DFT results

[r²SCAN+U] MnSc2CrO6 (P21/c): bulk elastic modulus = 181 GPa
[r²SCAN] PdTiZr2 (#123): DOS(E_F) = 0.82 per eV per atom
[r²SCAN] LaY2Al9 (R-3m): stiffness coefficient c11 = 147 GPa, stiffness coefficient c12 = 45.3 GPa, stiffness coefficient c13 = 48.5 GPa, stiffness coefficient c33 = 158 GPa, stiffness coefficient c44 = 41.9 GPa, stiffness coefficient c14 = -10.4 GPa
[r²SCAN+U+rVV10] CoCsI4Rb (#11): ΔE_hull = 0.0 meV per atom, crystal density = 4.29 g/cc, energy of formation including the spin-orbit interaction = -1.147 eV atom⁻¹
[r²SCAN] Cr4ScTa (#216): scandium 3d density of states at the Fermi energy per eV per scandium atom = 0.18, tantalum 5d density of states at the Fermi energy per eV per tantalum atom = 0.19, chromium 3d density of states at the Fermi energy per eV per chromium atom = 0.50
[r²SCAN+rVV10] C3H3NO2S2 (#14): DOS effective mass m_d* of the conduction band = 13 mₑ, effective density of states at the conduction band edge at 300 K = 1.2e+21 per cm³, energy separation to the next conduction band = 0.00 eV, hole effective mass = 3.4 mₑ, hole density-of-states effective mass = 5.9 mₑ, effective density of states in the valence band at 300 K = 3.6e+20 per cm³
[r²SCAN+rVV10 shifted to the HSE06 gap] Cl6PdRa (#166): real part of the refractive index at 589 nm with the electric field perpendicular to c = 2.66, refractive index along the c axis at 589 nm = 2.94
[HSE] BHfIr6Zr (#216): V/N = 14.4 Å3/atom